DFT results

| formula | symmetry | method | result |
|---|---|---|---|
| Rb$_3$LiPtO$_4$ | C2/c, #15 | DFT (r2SCAN) | Pt-projected spin moment magnitude from a calculation with spin-orbit coupling 0.60 μB |
| Tl$_3$CmCl$_6$ | P2$_1$/c, #14 | r2SCAN+rVV10 | absolute local spin moment on curium including SOC 6.50 μB; total spin moment (SOC included) 6.83 μB per formula unit |